Simulation summary

- Y3Sc2Ge3 (P63/mcm): DFT (r2SCAN) unit-cell volume 367.7 Å³, number of atoms in the cell 16
- RuPdGeSi (Pmn21): SevenNet-l3i5 (machine-learned potential) unit-cell volume (Z = 2) 120.5 Å³
- TaBe2B2 (I4/mmm): DFT (r2SCAN) unit-cell volume 85.90 Å³, number of atoms in the cell 10
- KRh2O4 (Pmmn): DFT (r2SCAN) unit-cell volume (28 atoms) 403.2 Å³
- zinc monoselenide (P63mc): DFT-PBE unit-cell volume (20 atoms) 471.2 Å³
- Sr2MnFe2O6 (C2/m): PBE+U unit-cell volume (Z = 2) 312.6 Å³
- W2PtNi (Pmmm): PET-OMat-S (machine-learned potential) unit-cell volume 58.35 Å³, number of formula units Z 1
- Rb2(OH)2·H2O (Imm2): r2SCAN+rVV10 unit-cell volume (18 atoms) 244.8 Å³
- LaV6Sn6 (P6/mmm): SevenNet-l3i5 (machine-learned potential) unit-cell volume 248.8 Å³, number of formula units Z 1
- MnFe3O2(PO4)2 (C2): r2SCAN+U unit-cell volume 726.4 Å³, number of formula units Z 4
- CuTe2Cl (Cmce): optB86b-vdW unit-cell volume 845.4 Å³, number of atoms in the cell 32
- Cd2ZnS2Te (P1): DFT (r2SCAN) unit-cell volume 315.2 Å³, number of atoms in the cell 12
- BaSm2Te4 (Pnma): DFT (r2SCAN) unit-cell volume 1043 Å³, number of atoms in the cell 28, volume per atom 37.26 Å³
- Ag3Au3In2 (Pmmm): DFT (r2SCAN) unit-cell volume 147.0 Å³, number of formula units Z 1
- CaMnF4 (I4/mcm): SevenNet-l3i5 (machine-learned potential) unit-cell volume 319.7 Å³, number of atoms in the cell 24
- K2Li2TiSe4 (C222): DFT (r2SCAN) unit-cell volume (18 atoms) 489.8 Å³
- RbCaSbBr6 (P312): DFT-PBEsol unit-cell volume 346.1 Å³, number of formula units Z 1
- Ti9O (P-1): DFT-PBE unit-cell volume 320.0 Å³, number of atoms in the cell 20
- HfZr3C3N (R3m): DFT (r2SCAN) unit-cell volume (hexagonal axes) 304.8 Å³, number of formula units Z 3, volume per atom 12.70 Å³
- Nb4RhCu (Cmmm): PET-MAD-S 1.6 (machine-learned potential) unit-cell volume 197.8 Å³, number of formula units Z 2
- InAlN2 (I-42d): PBEsol+D3(BJ) unit-cell volume (16 atoms) 200.0 Å³
- BiTaO4 (Cmmm): DFT-PBEsol unit-cell volume (12 atoms) 168.9 Å³
- ZrNi2Si2 (I4/mmm): WC unit-cell volume (10 atoms) 135.5 Å³, volume per atom 13.55 Å³
- In3Al4As4P3 (R3m): SevenNet-0 (machine-learned potential) unit-cell volume (hexagonal axes) 1037 Å³, number of atoms in the cell 42
- cubic SrHfO3 (Pm-3m): DFT-PBEsol unit-cell volume (Z = 1) 68.96 Å³, volume per atom 13.79 Å³
- Hf2NbInC (P4/mmm): SCAN unit-cell volume (5 atoms) 87.04 Å³
- RbLuTe2 (R-3m): DFT-PBEsol unit-cell volume (hexagonal axes) 417.5 Å³, number of formula units Z 3
- ScVTa2O8 (P2): SevenNet-l3i5 (machine-learned potential) unit-cell volume 140.5 Å³, number of formula units Z 1, volume per atom 11.71 Å³
- TaNb3 (Fm-3m): DFT (r2SCAN) unit-cell volume 288.6 Å³, number of atoms in the cell 16
- CsBiCuBr5 (C2/c): r2SCAN+rVV10 unit-cell volume (32 atoms) 1127 Å³
- K2CrSe2 (Cmcm): DFT-PBE unit-cell volume (Z = 4) 610.4 Å³
- Zr2Ir2In (P4/mbm): DFT (r2SCAN) unit-cell volume 189.7 Å³, number of atoms in the cell 10, volume per atom 18.97 Å³